Simulation summary

compound & space group & case & functional & remark & result \\
\hline
CdInSnCl$_{5}$ & C2/c & - & r2SCAN+rVV10 & - & band center ε_5s − E$_{VBM}$ of occupied Sn states -4.50 eV; 5p orbital population per Sn atom (occupied states) 1.3; 3p orbital population per Cl atom (occupied states) 5.5; band center ε_3p − E$_{VBM}$ of occupied Cl states -2.70 eV \\
ScHfGe$_{2}$N$_{5}$ & P-1 & - & DFT (r2SCAN) & - & cell volume per atom 12.3 A^3/atom \\
InGaSn6 & P4/mmm & 119Sn Mössbauer spectrum & DFT (r2SCAN) & - & site-averaged isomer shift δ$_{IS}$ (CaSnO$_{3}$ or SnO$_{2}$ reference) 2.87 mm/s \\
Ca$_{6}$Co(CN$_{2}$)$_{2}$N$_{3}$ & P2$_{1}$2$_{1}$2 & - & hybrid DFT (HSE06) & - & calculated E$_{g}$ (direct) 2.35 eV \\
alpha-quartz silica & - & $\mathrm{Al_{Si}}$-$\mathrm{B_{Si}}$ complex & PBE0 & - & (-/2-) double acceptor level above the valence band 4.03 eV \\
strontium lanthanum gallate (SrLaGaO$_{4}$) & I4mm & $\mathrm{Mg_{Ga}}$ & r2SCAN with HSE06 band edges & further charges may be stable & 0–0 transition energy for electron capture starting from charge state 0 3.89 eV; Franck–Condon shift for electron capture at charge 0 0.85 eV; mean phonon energy ħω for electron capture at q = 0 46 meV; lower bound to the Huang-Rhys S factor for electron capture at a centre in charge state 0 18.4; classical barrier for nonradiative electron capture in the 0 charge state 2.71 eV; free-to-bound emission peak (radiative electron capture, initial q = 0) 3.04 eV \\
Au2PdAl & P4/mmm & - & DFT (r2SCAN) & - & imaginary part of the interband dielectric function at 3 eV 13; imaginary part of the interband dielectric function at 5 eV 6.4 \\
Zr5Si & Cmmm & - & DFT (r2SCAN) & - & minimum zirconium–silicon bond distance d$_{min}$ 2.99 Å; Zr–Zr nearest-neighbor distance 3.00 Å \\
Zn$_{x}$Cu$_{1-x}$WO$_{4}$ (x = 0.75) & P2/c & disordered solid solution & DFT (r2SCAN) & - & average sphere-integrated spin moment magnitude per Cu atom 0.70 μB \\
ZrNb$_{2}$Rh$_{5}$ & Pbam & - & DFT (r2SCAN) & - & ħω_p 3.04 eV; root-mean-square Fermi velocity 2.79 ×10⁵ m/s; ρ·λ 16.3 ×10⁻¹⁶ Ω m²; lowest plasma frequency ω$_{p}$ 2.65 eV; largest intraband plasma frequency 3.30 eV; best-axis ρλ 13.3 ×10⁻¹⁶ Ω m² \\
Dy$_{2}$ZnS$_{4}$ & Pnma & - & DFT (r2SCAN) & - & compression modulus 72 GPa \\
AlGeS & R-3m & at 300 K & r2SCAN+rVV10 & - & 50% thermal conductivity accumulation frequency 67 cm^-1; 90% thermal conductivity accumulation frequency 169 cm^-1 \\
MgTiNi$_{2}$Sb$_{2}$ & I-42d & - & HSE06 + spin-orbit coupling & - & intrinsic thermopower at 300 K 92 μV/K; intrinsic thermopower at 600 K 52 μV/K; intrinsic thermopower at 900 K 63 μV/K \\
stannite Cu2ZnGeS4 & I-42m & +1.6% uniaxial strain along [001] & HISS & - & cell volume per atom 18.7 A^3/atom \\
Pd$_{2}$AgAu$_{5}$ & Pbam & - & DFT (r2SCAN) & - & orbital-resolved DOS at E$_{F}$ for Pd 4d (eV⁻¹ per Pd atom) 0.23; orbital-resolved DOS at E$_{F}$ for Ag 4d (eV⁻¹ per Ag atom) 0.065; orbital-resolved DOS at E$_{F}$ for Au 5d (eV⁻¹ per Au atom) 0.12 \\
Ni7Ge4 & Imm2 & - & DFT (r2SCAN) & - & small-sphere absorption in water over the 400–700 nm range 21 μm²/μm³; small-sphere absorption in water over the 700–1350 nm range 5.4 μm²/μm³ \\
Ti$_{3}$Co$_{2}$Ag & P4/mmm & - & DFT (r2SCAN) & - & reflectance at a wavelength of 450 nm 51 %; reflectance at a wavelength of 550 nm 43 %; reflectance at a wavelength of 633 nm 48 %; reflectance at a wavelength of 650 nm 49 % \\
LiBa$_{2}$Ag$_{4}$Al$_{5}$ & Amm2 & - & DFT (r2SCAN) & - & electronic density of states at the Fermi level N(E$_{F}$) 0.39 per eV per atom \\
Y$_{3}$NS$_{3}$ & P2$_{1}$/c & - & r2SCAN shifted to the HSE06 gap & - & threshold energy for direct absorption of 1 per micrometer 3.38 eV; calculated excess of the optical onset over the energy gap 0.18 eV; threshold energy for direct absorption of 10 per micrometer 3.71 eV; direct optical absorption coefficient α at λ = 589 nm 0.00 per μm; ideal solar conversion efficiency of a 0.5 micron thick PV cell without phonon-assisted absorption 1.7 % \\
Ca$_{9}$Ga$_{10}$Nb$_{2}$Si$_{6}$O$_{42}$ & P1 & - & hybrid DFT (HSE06) & - & highest O on-site moment magnitude within atom-centered spheres 0.60 μB \\
LaInAlGe2 & P3m1 & on the lattice of SrInAlGe2 & DFT (r2SCAN) & - & phonon resistivity ρ$_{ph}$ perpendicular to c at T = 300 K 45.67 uOhm cm; phonon-limited resistivity along the c axis at 300 K 107.2 uOhm cm; EPC constant λ 0.693; electron mean free path λ (300 K) 3.516 nm \\
ZrGeTeSe3 & Cmc21 & holes & HSE06 + spin-orbit coupling & - & (S²σ/τ)_max at T = 300 K 3.1 ×10¹⁰ W/(m K² s); (S²σ/τ)_max at T = 600 K 8.3 ×10¹⁰ W/(m K² s); (S²σ/τ)_max at T = 900 K 14 ×10¹⁰ W/(m K² s) \\
HfZr & P-6m2 & - & DFT (r2SCAN) & - & cell volume per atom 22.5 A^3/atom \\
Ba2Au4ZnGe3 & P-4m2 & - & DFT (r2SCAN) & - & average net Bader charge per Ba atom 1.32 e; average net Bader charge per Au atom -0.81 e; average net Bader charge per Zn atom 0.37 e; average net Bader charge per Ge atom 0.08 e \\